DFT results

Compound, Space group, Method, Remark, Result
Mg2FeRu(P2O7)2, P-1, r2SCAN+rVV10, the magnetic order is undecided, net magnetisation 0.00 μB per formula unit
Al2NbVTe6, P1, r2SCAN+rVV10, -, net magnetic moment per f.u. 0.00 μ_B
FeCoSi, P3m1, GGA-PBEsol, -, total spin moment 2.83 μB/formula unit
YRu2CP, Cmcm, r2SCAN+rVV10, -, net moment per formula unit 0.00 μB